Compound; Symmetry; Theory; Remark; Result
SnCd2SeTe2; P-3m1, No. 164; r²SCAN; -; conventional cell volume (Z = 1) 165.9 Å³
In2TeSe; Cm, No. 8; PBE+D3(BJ); -; "conventional cell volume 777.5 Å³; number of formula units Z 6; volume per atom 32.40 Å³"
tetragonal Cu3SnS4; -; r²SCAN; -; "conventional cell volume 307.0 Å³; number of atoms in the cell 16; volume per atom 19.19 Å³"
InSc5N6; Cm, No. 8; WC; -; conventional cell volume (Z = 2) 324.0 Å³
HfOS; P2_13, No. 198; SCAN; -; "conventional cell volume 179.8 Å³; number of formula units Z 4"
TlTaS3; Pnma, No. 62; r²SCAN; -; "conventional cell volume (Z = 4) 475.2 Å³; volume per atom 23.76 Å³"
RbRuCl6; Cccm, No. 66; r2SCAN+rVV10; -; "conventional cell volume 901.8 Å³; number of formula units Z 4; volume per atom 28.18 Å³"
LiCuCdSiSe4; P2_1/c, No. 14; r2SCAN+rVV10; -; "conventional cell volume 761.6 Å³; number of formula units Z 4"
Cd2SnSiP4; I-4, No. 82; PET-OMat-S (machine-learned potential); -; "conventional cell volume 381.9 Å³; number of formula units Z 2"
Ag3AuS2; Ibam; PBEsol; doubtful: it relaxed to a cell whose proportions differ from the given one's by over 8%; "conventional cell volume 441.4 Å³; number of formula units Z 4"
zinc-blende CdS; -; HSE06; -; "conventional cell volume 203.9 Å³; number of atoms in the cell 8"
LiSr2AuO4; P4/mmm, No. 123; PBEsol; -; conventional cell volume (8 atoms) 109.4 Å³
MgGeO3; C2/m, No. 12; PET-OMAD-S (machine-learned potential); -; "conventional cell volume 217.9 Å³; number of atoms in the cell 20"
Sn5S4Se; I4/mmm; rSCAN; -; "conventional cell volume (20 atoms) 499.5 Å³; volume per atom 24.98 Å³"
Mn3Ni3SbP2; P-6, No. 174; PBE; -; "conventional cell volume (Z = 1) 114.7 Å³; volume per atom 12.74 Å³"
Lu2HfO4I2; P-3m1, No. 164; r2SCAN+D4; -; "conventional cell volume 164.7 Å³; number of atoms in the cell 9"